Simulation summary

Q: What does HSE06+D3(BJ) give for rhombohedral SbN₉ (space group R3̄) (2 GPa)?
A: The minimum optical phonon frequency ω_min at the Γ point (imaginary modes negative) is 76.71 cm-1.

Q: What does N12 give for a neutral Al interstitial in Fe2CoAl4 (space group I4/mmm) (28-atom cell) (remark: doubtful: the average over energy may be far from the value at the Fermi level itself, and can even change the other way)?
A: The density of states within about 0.4 eV of the Fermi energy is 0.622 states/eV per atom.